- Cd$_2$Rh$_5$SiB$_2$ (P4/mbm), H in an interstitial position: LDA binding energy of one added H atom -0.63 eV, volume that one added H atom takes up 3.8 Å³, change of the cell's net moment with one H atom added 0.00 μB
- pyrite-type palladium diarsenide, H in an interstitial position: r2SCAN+rVV10 binding energy of one added H atom -0.95 eV, volume that one added H atom takes up 8.3 Å³, change of the cell's net moment with one H atom added 0.00 μB
- Ga$_2$Mg$_6$Sr (P4/mmm), H in an interstitial position: r²SCAN binding energy of one added H atom -0.11 eV, volume that one added H atom takes up 2.5 Å³, change of the cell's net moment with one H atom added 0.00 μB